DFT results

[PET-MAD, harmonic, at constant volume, on a structure that the potential relaxed and DFT didn't] TiMo₃Sn₂ in P3m1, no. 156: lattice specific heat Cv at 298 K (harmonic phonons, ML potential) = 141.0 J/(mol K)
[DFT (r2SCAN)] Zr₅InSb₃ in P6₃/mcm, no. 193: E above hull = 6 meV/atom, cohesive energy (E_coh) = 5.02 eV/atom, electronic DOS g(EF) = 0.39 per eV per atom, Sommerfeld constant without mass enhancement = 8.37 mJ/(mol K²), calculated density = 7.87 g/cm³, formation enthalpy with spin-orbit coupling = -0.750 eV/atom
[PBEsol+DMFT] CaRu₂SiGe in I4mm, no. 107: Sommerfeld coefficient = 4.350 mJ/(mol K²)
[r2SCAN+rVV10] LaMnSb3 in Pbcm: E above hull = 11 meV/atom, cohesive energy (E_coh) = 3.93 eV/atom, electronic DOS g(EF) = 0.33 per eV per atom, Sommerfeld constant without mass enhancement = 3.95 mJ/(mol K²), calculated density = 7.14 g/cm³, formation enthalpy with spin-orbit coupling = -0.713 eV/atom
[r2SCAN+rVV10] AlPSe in C2/m, no. 12: phonon contribution to the entropy (T = 50 K) = 10.5 J/(mol K), phonon contribution to the entropy (T = 100 K) = 28.5 J/(mol K), phonon contribution to the entropy (T = 200 K) = 60.9 J/(mol K), phonon contribution to the entropy (T = 298 K) = 85.8 J/(mol K), phonon contribution to the entropy (T = 600 K) = 134.4 J/(mol K), phonon contribution to the entropy (T = 1000 K) = 171.6 J/(mol K)
[r2SCAN+rVV10] Cs2Po in Fm-3m: CV at 50 K = 63.0 J/(mol K), CV at 100 K = 71.7 J/(mol K), CV at 200 K = 74.1 J/(mol K), CV at 298 K = 74.4 J/(mol K), CV at 600 K = 74.7 J/(mol K), CV at 1000 K = 74.7 J/(mol K)
[DFT (r2SCAN)] Ti2CrCoIr2Ga2 in P-4m2: E above hull = 0.0 meV/atom, cohesive energy (E_coh) = 5.37 eV/atom, electronic DOS g(EF) = 0.15 per eV per atom, Sommerfeld constant without mass enhancement = 2.72 mJ/(mol K²), calculated density = 10.94 g/cm³, formation enthalpy with spin-orbit coupling = -0.671 eV/atom
[PBEsol+DMFT] PdZnO2 in R-3m: Sommerfeld coefficient = 6.500 mJ/(mol K²)